Na2LiCoH6 (P-3m1) | HSE06 | volume of the unit cell: 104.9 Å³ | number of atoms in the cell: 10
trigonal Sc₂Zr₃N₄ (P-3m1, #164) | PBEsol | unit cell volume (9 atoms): 115.5 Å³ | volume per atom: 12.83 Å³
rhombohedral Sr₂Sc (R-3m, #166) | r2SCAN+SOC | volume of the unit cell (hexagonal axes, 9 atoms): 380.4 Å³
Au2InBi (Pm) | r2SCAN | volume of the conventional unit cell: 92.44 Å³ | number of atoms in the cell: 4
orthorhombic CuTaS₃ (Pnma, #62) | PET-MAD-S 1.6+D3(BJ) (machine-learned potential) | unit cell volume: 387.6 Å³ | number of atoms in the cell: 20
cubic YCu₆O₈I (Fm-3m, #225) | r2SCAN | conventional cell volume (64 atoms): 789.1 Å³
orthorhombic GdNiZnGa₃ (Cmcm, #63) | r2SCAN | conventional cell volume: 401.5 Å³ | number of atoms in the cell: 24
monoclinic Li₂PtO₃ (lithium platinate) (C2/m, #12) | r2SCAN | conventional cell volume: 222.5 Å³ | number of atoms in the cell: 24
hexagonal Ti₃Co₃SnSi₂ (P-62m, #189) | MACE-MPA-0 (machine-learned potential) | unit cell volume: 127.8 Å³ | number of formula units Z: 1 | volume per atom: 14.19 Å³
hexagonal Hf₆NiSn₂ (P-62m, #189) | r2SCAN | unit cell volume: 185.6 Å³ | number of formula units Z: 1 | volume per atom: 20.62 Å³
tetragonal AuSnSb (P4/nmm, #129) | PBEsol | volume of the unit cell: 151.6 Å³ | number of atoms in the cell: 6
monoclinic Al₂PAs (Cm, #8) | PBE | volume of the conventional unit cell: 531.4 Å³ | number of formula units Z: 6
tetragonal TmOI (thulium oxide iodide) (P4/nmm, #129) | PBE | cell volume V (6 atoms): 156.2 Å³
trigonal SnSi₇ (P3m1, #156) | PBEsol | unit cell volume: 172.9 Å³ | number of formula units Z: 1
monoclinic Sn₄S₂SeTe (C2/m, #12) | MACE-MPA-0 (machine-learned potential) | unit-cell volume: 442.1 Å³ | number of formula units Z: 2
tetragonal MgInSn₂ (P4/mmm, #123) | r2SCAN | unit cell volume: 100.4 Å³ | number of atoms in the cell: 4
trigonal Al₆PAs₅ (P3m1, #156) | LDA | cell volume (Z = 1): 265.0 Å³ | volume per atom: 22.08 Å³
trigonal Mo₃IrRuAl₃ (P3m1, #156) | r2SCAN+rVV10 | unit cell volume (8 atoms): 124.0 Å³
orthorhombic Ti₂VO₅ (Cmcm, #63) | HSE06 | unit cell volume: 369.6 Å³ | number of formula units Z: 4
tetragonal Zn₄TeSeO₂ (P-42m, #111) | MACE-MPA-0 (machine-learned potential) | cell volume V (Z = 1): 145.3 Å³
tetragonal ZrAl₂Si (I-4m2, #119) | PBEsol+SOC | volume of the conventional unit cell: 130.0 Å³ | number of formula units Z: 2
triclinic In₂Si₂S₃O₃ (P1, #1) | HSE06 | volume of the conventional unit cell (10 atoms): 172.3 Å³
orthorhombic LiNi₂MnO₄ (Cmmm, #65) | r2SCAN+U | cell volume V: 145.8 Å³ | number of atoms in the cell: 16 | volume per atom: 9.110 Å³
monoclinic BaV₁₀O₁₇ (C2/c, #15) | r2SCAN+U | volume of the unit cell: 1213 Å³ | number of atoms in the cell: 112 | volume per atom: 10.83 Å³
monoclinic YP₅ (yttrium pentaphosphide) (P2₁/m, #11) | HSE06 | unit cell volume: 241.7 Å³ | number of atoms in the cell: 12 | volume per atom: 20.15 Å³
monoclinic BiTeSe (C2/m, #12) | r2SCAN+rVV10 | cell volume V: 394.4 Å³ | number of atoms in the cell: 12 | volume per atom: 32.87 Å³
ZrSi4CGe4 (Imm2) | PBE | volume of the conventional unit cell (Z = 2): 408.0 Å³ | volume per atom: 20.40 Å³
PbHgSe2 (P3m1) | PBEsol | volume of the unit cell (4 atoms): 133.5 Å³
WRuCuNi (Pmmm) | PBEsol | cell volume: 50.69 Å³ | number of formula units Z: 1
orthorhombic AuRhGeS₄ (Imma, #74) | MACE-MPA-0 (machine-learned potential) | conventional cell volume (Z = 4): 540.8 Å³
orthorhombic BaMgTi₂O₆ (Amm2, #38) | PBE | volume of the conventional unit cell: 260.5 Å³ | number of formula units Z: 2
Mg2CrN3 (P-1) | r2SCAN | unit cell volume: 114.6 Å³ | number of atoms in the cell: 12